crystal  case  method  remark  charge-state +4 formation energy (E_F at the VB maximum) [eV]  charge-state +3 formation energy (E_F at the VB maximum) [eV]  charge-state +2 formation energy (E_F at the VB maximum) [eV]  charge-state +1 formation energy (E_F at the VB maximum) [eV]  charge-state 0 formation energy (E_F at the VB maximum) [eV]
altaite (PbTe)  native lead interstitial, optimal growth conditions for forming the defect  r²SCAN+rVV10 with HSE06 band edges  further charges may be stable  0.73  0.67  0.56  1.66  2.54